Calculated properties

## NaTlGeF6 (P312)
r²SCAN results
occupation n_4p per Ge atom: 0.7
germanium 4p band centre (filled states only, valence band top at zero): -4.81 eV
occupation n_2p per F atom: 5.6
fluorine 2p band centre (filled states only, valence band top at zero): -2.79 eV

## Zr4MoAl3 (P4/mmm, tetragonal)
r²SCAN results
DOS(EF): 0.55 per eV per atom

## Zr5Pb3Sn (P63/mcm, hexagonal)
r²SCAN results
average Bader charge of Zr: 1.10 e
average Bader charge of Pb: -1.46 e
average Bader charge of Sn: -1.11 e

## Ta6Mo3Fe (P21/m, monoclinic)
r²SCAN results
formation energy from the elements: -0.09 eV/atom